Formula, Symmetry, Method, Remark, Magnetic moment per formula unit [μB]
Pr2Rh5Sn4, Fmmm, r²SCAN, 4f moments left out, 0.00